DFT (r2SCAN) run on AuNiY₂C [P4/mmm, #123] finished: unit cell volume (Z = 1) = 91.10 Å³, volume per atom = 18.22 Å³
DFT (PBE) run on ScAlO3 [R3c] finished: unit cell volume (hexagonal axes) = 302.5 Å³, number of formula units Z = 6